C2 Hf1 Zr1 (P4/mmm) was studied in DFT-LDA, where its cell volume equals 48.82 Å³ and its number of formula units Z equals 1.
Within r2SCAN+rVV10, K1 Nb1 Te2 (P63/mmc) is found to have a unit cell volume (Z = 2) of 223.4 Å³.
Within r2SCAN meta-GGA, Ga1 O3 Rh1 (Pna21) is found to have a unit-cell volume of 196.2 Å³, a number of formula units Z of 4 and a volume per atom of 9.810 Å³.
Within MACE-MPA-0 (machine-learned potential), Ge-II is found to have a unit cell volume of 78.51 Å³ and a number of atoms in the cell of 4.
Br3 Mn1 Rb1 (P63/mmc) was studied in SOGGA (remark: not the ground state), where its volume of the conventional unit cell (10 atoms) equals 299.3 Å³ and its volume per atom equals 29.93 Å³.
Within SG4, Al8 Au1 (I4/mmm) is found to have a unit cell volume (18 atoms) of 289.2 Å³.
Ge2 Si2 Ti1 V1 (F222) was studied in DFT (PBE), where its conventional cell volume equals 347.7 Å³, its number of formula units Z equals 4 and its volume per atom equals 14.49 Å³.
Within Stillinger-Weber (force field), Cd1 S1 (R3m) is found to have a unit-cell volume (hexagonal axes, Z = 18) of 894.1 Å³.
Within r2SCAN meta-GGA, Ni12 Sn3 W1 (P4/mmm) is found to have a conventional cell volume of 197.1 Å³, a number of atoms in the cell of 16 and a volume per atom of 12.32 Å³.
Within rev-vdW-DF2, Mo1 Nb1 Se3 Te1 (P3m1) is found to have a unit cell volume of 134.4 Å³ and a number of atoms in the cell of 6.
C7 Hf4 Nb1 Ta2 (C2/m) was studied in r2SCAN meta-GGA, where its volume of the conventional unit cell equals 331.2 Å³, its number of atoms in the cell equals 28 and its volume per atom equals 11.83 Å³.
C2 Nb3 (R3m) was studied in DFT (PBEsol), where its unit-cell volume (hexagonal axes) equals 191.6 Å³, its number of atoms in the cell equals 15 and its volume per atom equals 12.77 Å³.
Within HSE06+D3(BJ), δ-Sb2Te is found to have a conventional cell volume (Z = 3) of 266.3 Å³ and a volume per atom of 29.59 Å³.
Within MACE-MPA-0 (machine-learned potential), Ag1 Cs1 Se3 U1 (Cmcm) is found to have a unit cell volume of 760.8 Å³, a number of atoms in the cell of 24 and a volume per atom of 31.70 Å³.
Within r2SCAN+SOC, Al1 C2 Mg1 Mo4 (P-6m2) is found to have a cell volume (Z = 1) of 110.2 Å³ and a volume per atom of 13.77 Å³.
Ge3Si2C (I-4m2) was studied in DFT-LDA, where its volume of the conventional unit cell equals 211.4 Å³ and its number of atoms in the cell equals 12.
Within r2SCAN meta-GGA, hexagonal WO3 (P6/mmm) is found to have a unit cell volume (Z = 3) of 179.2 Å³ and a volume per atom of 14.93 Å³.
Within r2SCAN meta-GGA, Mo1 Pt3 Rh4 (I4/mmm) is found to have a unit cell volume (16 atoms) of 231.7 Å³.
Within SevenNet-0 (machine-learned potential), Zr3Hg (Pm-3n) is found to have a unit cell volume of 177.0 Å³ and a number of atoms in the cell of 8.
Within DFT-LDA, Ir1 Nb1 Ta2 (Fm-3m) is found to have a unit cell volume (16 atoms) of 259.3 Å³.
ordered Si0.5Ge2.5N4 (Pm) was studied in DFT-LDA, where its unit-cell volume equals 162.4 Å³ and its number of atoms in the cell equals 14.
CsGaCl4 (Pmn21) was studied in optB86b-vdW, where its cell volume (12 atoms) equals 399.7 Å³ and its volume per atom equals 33.31 Å³.
As3 Ga2 In1 (P3m1) was studied in PET-OMAD-S+D3(BJ) (machine-learned potential), where its unit cell volume equals 142.7 Å³ and its number of formula units Z equals 1.
Within DFT (PBE), Al4 Cd1 Cu1 O8 (F-43m) is found to have a unit cell volume of 579.4 Å³ and a number of atoms in the cell of 56.